formula	space group	functional	vibrational Helmholtz free energy at 50 K [meV per atom]	vibrational Helmholtz free energy at 100 K [meV per atom]	vibrational Helmholtz free energy at 200 K [meV per atom]	vibrational Helmholtz free energy at 298 K [meV per atom]	vibrational Helmholtz free energy at 600 K [meV per atom]	vibrational Helmholtz free energy at 1000 K [meV per atom]
CsOsF8	P4/nmm	r2SCAN	56	51	33	7	-109	-319
NiZnSrF6	P-31c	r²SCAN+U	46	43	30	7	-103	-306
Sc2OSe2	C2/m	r2SCAN	42	39	24	-1	-118	-331
ZnSiAs2	R3m	r2SCAN	37	33	16	-12	-138	-364
BaAu2S4O16	C2/m	r2SCAN	91	89	78	61	-23	-185
BaY3B4O12	R32	r2SCAN	86	84	74	57	-27	-191
SrMn3P4O14	P2_1/c	r²SCAN+U	88	86	78	63	-15	-169
AgP15	P-1	r²SCAN+rVV10	52	50	37	16	-87	-280
β-BaV2P4O14	-	r²SCAN+U	93	92	85	71	-1	-148
Ba3In2P4O16	P2_1/c	r2SCAN	82	80	69	52	-34	-201
Zn2TeSe	P3m1	r²SCAN+rVV10	25	19	-4	-39	-190	-450
Ni2MgPr2	P4/mbm	r2SCAN	21	15	-12	-50	-210	-483
ZnBaO2	Cmcm	r2SCAN	45	42	28	3	-111	-320
YPt2B	P6222	r2SCAN	41	37	17	-13	-144	-376
InPd2Ca2	C2/c	r2SCAN	23	17	-7	-43	-197	-462
Na3BN2	P2_1/c	r2SCAN	71	70	59	40	-54	-232
ErOF	R-3m	r2SCAN	55	53	42	23	-74	-260
In3BiNa4S8	R-3m	r2SCAN	31	27	9	-21	-154	-391
Sn2NiFeNb2	I-42d	r2SCAN	36	33	18	-8	-128	-348
V2Cs3Br9	P6_3/mmc	r²SCAN+U+rVV10	18	10	-21	-64	-240	-532
Ga4Yb	C2/m	r2SCAN	22	16	-11	-49	-209	-481
4H-NbSe2	P-6m2	r²SCAN+rVV10	32	29	12	-17	-146	-376
SnHgS	P2_1/m	r²SCAN+rVV10	17	7	-28	-74	-260	-567
VBaN2	Cmce	r2SCAN	62	60	47	26	-73	-260